Calculated properties

Formula; Space group; Case; Functional; Maximum distance from Pt to its first-shell neighbors [Å]; ΔV/V [%]
PtCuAl; Imma; at 5 gigapascals; r²SCAN; 3.031; -2.589